r²SCAN+rVV10 gives YAg3Te3 in R-3 a shortest Ag–Te bond length of 2.79 angstrom and a shortest Y–Te bond length of 3.08 angstrom. DFT (r2SCAN) gives La₂MgHfO₆ in R3̄ a shortest Hf–O bond length of 2.07 angstrom, a shortest Mg–O bond length of 2.08 angstrom and a shortest La–O bond length of 2.37 angstrom. DFT (r2SCAN) predicts that LiCoUS₃ in P2₁/m has a shortest Co–S bond length of 2.25 angstrom, a shortest Li–S bond length of 2.49 angstrom and a shortest U–S bond length of 2.69 angstrom. DFT (r2SCAN) predicts that MgHf in R3̄m has a nearest-neighbour spacing d(Hf–Hf) of 3.02 angstrom and a nearest-neighbour spacing d(Mg–Mg) of 3.20 angstrom. DFT (r2SCAN) gives AgCu3O2 in R-3m a shortest Cu–O bond length of 1.82 angstrom and a shortest Ag–O bond length of 2.24 angstrom. DFT (r2SCAN) predicts that LaAl₃AmO₇ in P2₁ has a shortest Al–O bond length of 1.74 angstrom, a shortest La–O bond length of 2.44 angstrom and a shortest Am–O bond length of 2.50 angstrom. DFT (r2SCAN) predicts that ZrCo₂Ga₃ in P6/mmm has a shortest Co–Ga bond length of 2.44 angstrom and a shortest Zr–Co bond length of 2.90 angstrom. DFT (r2SCAN) gives Ra₂MnZn₂As₂O₂ in I4/mmm a shortest Mn–O bond length of 2.13 angstrom, a shortest Zn–As bond length of 2.57 angstrom and a shortest Ra–O bond length of 2.84 angstrom. DFT (r2SCAN) predicts that SrZnGa in P-6m2 has a shortest Zn–Ga bond length of 2.61 angstrom and a shortest Sr–Zn bond length of 3.36 angstrom. DFT (r2SCAN) predicts that Mg₄PtAg₂ in R3̄m has a shortest Mg–Ag bond length of 2.72 angstrom and a shortest Mg–Pt bond length of 2.78 angstrom. DFT (r2SCAN) predicts that ScMgPd in I4mm has a shortest Sc–Pd bond length of 2.78 angstrom and a shortest Mg–Pd bond length of 2.84 angstrom. DFT (r2SCAN) predicts that MgPd₂Bi in Fm3̄m has a shortest Mg–Pd bond length of 2.88 angstrom and a shortest Pd–Bi bond length of 2.88 angstrom.